Simulation summary

Compound	Symmetry	Theory	Result
rhombohedral Ac2SH4	R-3m	TM	cell volume V (hexagonal axes, Z = 3) 340.8 Å³; volume per atom 16.23 Å³
monoclinic RbIrF4	C2/c	r²SCAN	cell volume V (Z = 4) 365.5 Å³
In2B2P3Sb	R3m	BLYP	cell volume V (hexagonal axes) 531.2 Å³; number of formula units Z 3
orthorhombic Cu2SnTe3	Imm2	SG4	cell volume V 334.2 Å³; number of formula units Z 2
cubic MnNb3N4	Pm-3m	r²SCAN	cell volume V 84.32 Å³; number of formula units Z 1
monoclinic Sr3CaSiGeO8	C2	r²SCAN+D3(BJ)	cell volume V (28 atoms) 416.3 Å³; volume per atom 14.87 Å³
orthorhombic Fe2Pd4CuPt	Cmmm	MACE-MPA-0 (machine-learned potential)	cell volume V (16 atoms) 230.7 Å³; volume per atom 14.42 Å³
Zn2STe	P3m1	Stillinger-Weber (force field)	cell volume V 290.1 Å³; number of formula units Z 3; volume per atom 24.17 Å³
monoclinic MnZnSSe	Cm	MACE-MPA-0 (machine-learned potential)	cell volume V (Z = 2) 183.0 Å³; volume per atom 22.88 Å³
tetragonal BaSc2O2	I4/mmm	r²SCAN-L	cell volume V 243.5 Å³; number of formula units Z 2
Na2Y2ZrSe6	C2/m	r²SCAN+rVV10	cell volume V 577.7 Å³; number of atoms in the cell 22
monoclinic AgScCl4	P2/c	r²SCAN+D4	cell volume V (Z = 2) 287.8 Å³; volume per atom 23.98 Å³
orthorhombic Lu4PdGe8	Pmm2	LDA	cell volume V 242.9 Å³; number of atoms in the cell 13
tetragonal Ti2TaNbNi2Al10	I4/mmm	PBEsol	cell volume V 480.3 Å³; number of formula units Z 2
hexagonal Fe4GaAlN2	P-6m2	optPBE-vdW	cell volume V 85.15 Å³; number of formula units Z 1; volume per atom 10.64 Å³
monoclinic CuAl3O6	Cm	r²SCAN+U	cell volume V 192.4 Å³; number of formula units Z 2; volume per atom 9.620 Å³